* tetragonal LaPdAuGe2 (space group P4/nmm): r2SCAN meta-GGA reflectance (450 nm) 46 %, reflectance (550 nm) 51 %, reflectance (633 nm) 48 %, reflectance (650 nm) 49 %
* monoclinic BiInS2 (space group C2/m): r2SCAN+rVV10 reflectance (450 nm) 38 %, reflectance (550 nm) 36 %, reflectance (633 nm) 34 %, reflectance (650 nm) 34 %
* Ba3Ga3Ge2 (space group Cmcm): r2SCAN meta-GGA reflectance (450 nm) 45 %, reflectance (550 nm) 45 %, reflectance (633 nm) 45 %, reflectance (650 nm) 45 %
* tetragonal HoNi2B2C (space group I4/mmm): r2SCAN meta-GGA reflectance (450 nm) 52 %, reflectance (550 nm) 49 %, reflectance (633 nm) 52 %, reflectance (650 nm) 53 %
* rhombohedral La2Pt6ZnB (space group R-3m): r2SCAN meta-GGA reflectance (450 nm) 50 %, reflectance (550 nm) 56 %, reflectance (633 nm) 52 %, reflectance (650 nm) 52 %
* tetragonal BaZnIn3 (space group I4mm): r2SCAN meta-GGA reflectance (450 nm) 63 %, reflectance (550 nm) 56 %, reflectance (633 nm) 57 %, reflectance (650 nm) 58 %
* Y12Cu5Al (space group Immm): r2SCAN meta-GGA reflectance (450 nm) 52 %, reflectance (550 nm) 53 %, reflectance (633 nm) 60 %, reflectance (650 nm) 60 %
* tetragonal Hf2Cd (space group I4/mmm): r2SCAN meta-GGA reflectance (450 nm) 51 %, reflectance (550 nm) 53 %, reflectance (633 nm) 57 %, reflectance (650 nm) 58 %
* Cu12ZnGe3 (space group P4/mmm): r2SCAN meta-GGA reflectance (450 nm) 46 %, reflectance (550 nm) 74 %, reflectance (633 nm) 85 %, reflectance (650 nm) 86 %
* cubic Ca8N (space group Fm-3m): r2SCAN meta-GGA reflectance (450 nm) 41 %, reflectance (550 nm) 59 %, reflectance (633 nm) 67 %, reflectance (650 nm) 67 %
* cubic LaYRhZn (space group F-43m): r2SCAN meta-GGA reflectance (450 nm) 45 %, reflectance (550 nm) 39 %, reflectance (633 nm) 42 %, reflectance (650 nm) 45 %
* tetragonal BaSrNiO4 (space group I4mm): r2SCAN+U reflectance (450 nm) 19 %, reflectance (550 nm) 20 %, reflectance (633 nm) 21 %, reflectance (650 nm) 22 %
* tetragonal YZnGe2 (space group I4/mmm): r2SCAN meta-GGA reflectance (450 nm) 49 %, reflectance (550 nm) 45 %, reflectance (633 nm) 50 %, reflectance (650 nm) 53 %
* cubic Ir6Al2B (space group Fm-3m): r2SCAN meta-GGA reflectance (450 nm) 64 %, reflectance (550 nm) 51 %, reflectance (633 nm) 44 %, reflectance (650 nm) 46 %
* rhombohedral YSc2Pd4In (space group R-3m): r2SCAN meta-GGA reflectance (450 nm) 30 %, reflectance (550 nm) 41 %, reflectance (633 nm) 51 %, reflectance (650 nm) 54 %
* orthorhombic HfTi2 (space group Cmcm): r2SCAN meta-GGA reflectance (450 nm) 58 %, reflectance (550 nm) 58 %, reflectance (633 nm) 61 %, reflectance (650 nm) 60 %
* Nb2Co3Zn (space group P63/mmc): r2SCAN meta-GGA reflectance (450 nm) 58 %, reflectance (550 nm) 62 %, reflectance (633 nm) 61 %, reflectance (650 nm) 60 %
* FeB-type MnB: r2SCAN meta-GGA reflectance (450 nm) 52 %, reflectance (550 nm) 58 %, reflectance (633 nm) 59 %, reflectance (650 nm) 59 %
* cubic CaAl7 (space group Fm-3m): r2SCAN meta-GGA reflectance (450 nm) 84 %, reflectance (550 nm) 82 %, reflectance (633 nm) 82 %, reflectance (650 nm) 82 %
* tetragonal ThPt2B2C (space group I4/mmm): r2SCAN meta-GGA reflectance (450 nm) 38 %, reflectance (550 nm) 39 %, reflectance (633 nm) 43 %, reflectance (650 nm) 43 %
* La3Pt8Ge3 (space group C2/m): r2SCAN meta-GGA reflectance (450 nm) 46 %, reflectance (550 nm) 48 %, reflectance (633 nm) 52 %, reflectance (650 nm) 52 %
* hexagonal Ni6Sb2P (space group P-62m): r2SCAN meta-GGA reflectance (450 nm) 53 %, reflectance (550 nm) 59 %, reflectance (633 nm) 59 %, reflectance (650 nm) 59 %
* tetragonal Mg2Pd5Ag (space group I4/mmm): r2SCAN meta-GGA reflectance (450 nm) 57 %, reflectance (550 nm) 58 %, reflectance (633 nm) 58 %, reflectance (650 nm) 57 %
* hexagonal ZnTi4N3 (space group P63/mmc): r2SCAN meta-GGA reflectance (450 nm) 57 %, reflectance (550 nm) 61 %, reflectance (633 nm) 60 %, reflectance (650 nm) 60 %
* orthorhombic Zr6C4P (space group Cmcm): r2SCAN meta-GGA reflectance (450 nm) 43 %, reflectance (550 nm) 44 %, reflectance (633 nm) 44 %, reflectance (650 nm) 45 %
* orthorhombic Ni3CuAl2 (space group Cmmm): r2SCAN meta-GGA reflectance (450 nm) 44 %, reflectance (550 nm) 56 %, reflectance (633 nm) 61 %, reflectance (650 nm) 63 %
* CrNi (space group P4/mmm): r2SCAN meta-GGA reflectance (450 nm) 66 %, reflectance (550 nm) 64 %, reflectance (633 nm) 57 %, reflectance (650 nm) 56 %
* SrCuIn6 (space group P4/mmm): r2SCAN meta-GGA reflectance (450 nm) 70 %, reflectance (550 nm) 64 %, reflectance (633 nm) 66 %, reflectance (650 nm) 67 %
* monoclinic Ca3Mg2Au4 (space group C2/m): r2SCAN meta-GGA reflectance (450 nm) 58 %, reflectance (550 nm) 70 %, reflectance (633 nm) 68 %, reflectance (650 nm) 69 %
* tetragonal LaZn2InAl (space group I-4m2): r2SCAN meta-GGA reflectance (450 nm) 58 %, reflectance (550 nm) 57 %, reflectance (633 nm) 57 %, reflectance (650 nm) 57 %
* AuInGa4 (space group C2/m): r2SCAN meta-GGA reflectance (450 nm) 82 %, reflectance (550 nm) 81 %, reflectance (633 nm) 83 %, reflectance (650 nm) 83 %
* monoclinic YSc2ZrS4 (space group P2/m): r2SCAN meta-GGA reflectance (450 nm) 48 %, reflectance (550 nm) 74 %, reflectance (633 nm) 82 %, reflectance (650 nm) 84 %